Computed values

At the r2SCAN meta-GGA level, the Nb-W compound Nb₃W₁₃ [Amm2, #38] shows an unscreened Drude plasma energy of 6.46 eV, a position of the lowest plasmon resonance of 15.44 eV, a LSPR quality factor −ε′/ε″ (λ = 633 nm) of 0.05, an absorptance averaged over the solar spectrum in the opaque limit of 37 %, a VLT (10 nm film) of 19 % and a hyperbolic window width of 0.00 eV.

According to r2SCAN meta-GGA, the La-Mg-Ga compound LaMg₂Ga₂ [I4/mmm, #139] has an unscreened Drude plasma energy of 3.83 eV, a minimum unscreened plasma energy over polarizations of 3.46 eV, a position of the lowest plasmon resonance of 12.65 eV, a LSPR quality factor −ε′/ε″ (λ = 633 nm) of 0.17, an absorptance averaged over the solar spectrum in the opaque limit of 40 % and a VLT (10 nm film) of 24 %.

According to r2SCAN meta-GGA, the Sc-Ni-Rh-Ga compound Sc₄Ni₂RhGa [R-3m, #166] has an unscreened Drude plasma energy of 2.89 eV, a position of the lowest plasmon resonance of 13.54 eV, an absorptance averaged over the solar spectrum in the opaque limit of 43 %, a VLT (10 nm film) of 40 %, a hyperbolic window width of 0.00 eV and a mean imaginary part of the interband dielectric function from 800 to 2500 nm of 37.

At the r2SCAN meta-GGA level, the Sc-Ru-Pd-Ga compound Sc₃Ru₂PdGa₃ [P-62m, #189] shows an unscreened Drude plasma energy of 3.71 eV, a minimum unscreened plasma energy over polarizations of 3.11 eV, a position of the lowest plasmon resonance of 12.83 eV, an absorptance averaged over the solar spectrum in the opaque limit of 40 %, a VLT (10 nm film) of 26 % and a hyperbolic window width of 0.00 eV.

According to r2SCAN meta-GGA, Sc₇SiS₅ [Cmcm, #63] has an unscreened Drude plasma energy of 2.36 eV, a minimum unscreened plasma energy over polarizations of 1.94 eV, a position of the lowest plasmon resonance of 18.75 eV, a LSPR quality factor −ε′/ε″ (λ = 633 nm) of 0.61, an absorptance averaged over the solar spectrum in the opaque limit of 46 % and a VLT (10 nm film) of 53 %.

According to r2SCAN meta-GGA, the Sc-Ga-Sn compound ScGa₂Sn [P4/mmm, #123] has an unscreened Drude plasma energy of 7.30 eV, a minimum unscreened plasma energy over polarizations of 7.24 eV, a position of the lowest plasmon resonance of 14.30 eV, a LSPR quality factor −ε′/ε″ (λ = 633 nm) of 0.50, an absorptance averaged over the solar spectrum in the opaque limit of 27 % and a VLT (10 nm film) of 16 %.

At the r2SCAN meta-GGA level, the Ca-In-Ga compound Ca₂In₃Ga [P3m1, #156] shows an unscreened Drude plasma energy of 1.99 eV, a minimum unscreened plasma energy over polarizations of 1.42 eV, a position of the lowest plasmon resonance of 11.84 eV, an absorptance averaged over the solar spectrum in the opaque limit of 41 %, a VLT (10 nm film) of 10 % and a hyperbolic window width of 0.00 eV.

According to r2SCAN meta-GGA, the Mg-Rh-Bi compound Mg₃RhBi [Pmma, #51] has an unscreened Drude plasma energy of 5.01 eV, a minimum unscreened plasma energy over polarizations of 4.10 eV, a position of the lowest plasmon resonance of 12.87 eV, a LSPR quality factor −ε′/ε″ (λ = 633 nm) of 0.20, an absorptance averaged over the solar spectrum in the opaque limit of 39 % and a VLT (10 nm film) of 27 %.

According to r2SCAN meta-GGA, the La-Co-Al compound LaCoAl [P2₁/c, #14] has an unscreened Drude plasma energy of 2.19 eV, a minimum unscreened plasma energy over polarizations of 1.95 eV, a position of the lowest plasmon resonance of 13.52 eV, an absorptance averaged over the solar spectrum in the opaque limit of 49 %, a VLT (10 nm film) of 24 % and a hyperbolic window width of 0.00 eV.

According to r2SCAN meta-GGA, the Co-Mn-In compound Co₂MnIn [P4/mmm, #123] has an unscreened Drude plasma energy of 3.20 eV, a minimum unscreened plasma energy over polarizations of 1.41 eV, a position of the lowest plasmon resonance of 13.48 eV, an absorptance averaged over the solar spectrum in the opaque limit of 47 %, a VLT (10 nm film) of 26 % and a hyperbolic window width of 0.01 eV.

According to r2SCAN meta-GGA, the Ti-Rh-Sn compound Ti₂Rh₃Sn [P-3m1, #164] has an unscreened Drude plasma energy of 2.41 eV, a minimum unscreened plasma energy over polarizations of 2.26 eV, a position of the lowest plasmon resonance of 13.08 eV, an absorptance averaged over the solar spectrum in the opaque limit of 48 %, a VLT (10 nm film) of 25 % and a hyperbolic window width of 0.00 eV.

According to r2SCAN meta-GGA, the Ca-Pt-Zn compound Ca₂PtZn₂ [C2/c, #15] has an unscreened Drude plasma energy of 3.27 eV, a minimum unscreened plasma energy over polarizations of 2.94 eV, a position of the lowest plasmon resonance of 11.36 eV, a LSPR quality factor −ε′/ε″ (λ = 633 nm) of 0.97, an absorptance averaged over the solar spectrum in the opaque limit of 35 % and a VLT (10 nm film) of 42 %.